Computed values

a dielectric-dependent hybrid + SOC predicts that β-Al0.25In0.25Ga1.5O3/β-Al1.25Ga0.75O3 on β-Al0.25Ga1.75O3(010) has a barrier height for electrons going from the first layer to the second layer of 1.338 eV, a computed bandgap of the first layer of 5.039 eV and a computed bandgap of the second layer of 6.448 eV.
HSE06 + SOC gives In0.8125Al0.1875As/In0.3125Ga0.6875As0.875Sb0.125 on InP(001) a barrier height for electrons going from the first layer to the second layer of -0.028 eV, a barrier height for holes going from the first layer to the second layer of -0.199 eV, a computed bandgap of the first layer of 0.751 eV and a computed bandgap of the second layer of 0.524 eV.
a dielectric-dependent hybrid + SOC gives La₀.₅Y₀.₅ScO₃/K₀.₅Ag₀.₅TaO₃ on SrTiO₃(001) (remark: this method failed a lab check: barrier for electrons) a barrier height for electrons going from the first layer to the second layer of -2.540 eV.
a dielectric-dependent hybrid + SOC predicts that NaNbO₃/La₀.₅Bi₀.₅Al₀.₂₅Sc₀.₇₅O₃ on NaNbO₃(001) (remark: this method failed a lab check: barrier for electrons) has a barrier height for electrons going from the first layer to the second layer of 0.972 eV.
a dielectric-dependent hybrid + SOC predicts that AgSbO₃/K₀.₅Ag₀.₅SbO₃ on AgSbO₃(001) (remark: this method failed a lab check: barrier for electrons) has a barrier height for electrons going from the first layer to the second layer of 0.002 eV.
HSE06 + SOC gives AlAs0.875P0.125/Al0.3125Ga0.6875As on GaAs(001) a barrier height for electrons going from the first layer to the second layer of 0.201 eV, a barrier height for holes going from the first layer to the second layer of -0.457 eV, a computed bandgap of the first layer of 1.974 eV and a computed bandgap of the second layer of 1.718 eV.
HSE06 + SOC predicts that InAs₀.₇₅Sb₀.₂₅/In₀.₁₂₅Ga₀.₈₇₅Sb on InAs(001) has a barrier height for electrons going from the first layer to the second layer of 0.771 eV, a barrier height for holes going from the first layer to the second layer of -0.366 eV, a computed bandgap of the first layer of 0.063 eV and a computed bandgap of the second layer of 0.468 eV.
HSE06 + SOC gives Si0.9375Sn0.0625/Si on Si0.9375Sn0.0625(001) a barrier height for electrons going from the first layer to the second layer of -0.139 eV, a barrier height for holes going from the first layer to the second layer of 0.0982 eV, a computed bandgap of the first layer of 0.959 eV and a computed bandgap of the second layer of 0.918 eV.
HSE06 + SOC predicts that AlAs₀.₀₆₂₅P₀.₀₆₂₅Sb₀.₈₇₅/InAs on GaSb(001) has a barrier height for electrons going from the first layer to the second layer of -1.320 eV, a barrier height for holes going from the first layer to the second layer of 0.137 eV, a computed bandgap of the first layer of 1.446 eV and a computed bandgap of the second layer of 0.263 eV.
a dielectric-dependent hybrid + SOC predicts that KNbO₃/PbZr₀.₇₅Ti₀.₂₅O₃ on KNbO₃(001) (remark: this method failed a lab check: barrier for electrons) has a barrier height for electrons going from the first layer to the second layer of 0.997 eV.
a dielectric-dependent hybrid + SOC gives BaSn₀.₅Ti₀.₅O₃/PbZr₀.₇₅Sn₀.₂₅O₃ on BaSn₀.₅Ti₀.₅O₃(001) (remark: this method failed a lab check: barrier for electrons) a barrier height for electrons going from the first layer to the second layer of -0.371 eV.
HSE06 + SOC gives In0.4375Al0.5625As/AlAs0.6875P0.3125 on GaAs(001) a barrier height for electrons going from the first layer to the second layer of -0.240 eV, a barrier height for holes going from the first layer to the second layer of 0.501 eV, a computed bandgap of the first layer of 1.67 eV and a computed bandgap of the second layer of 1.93 eV.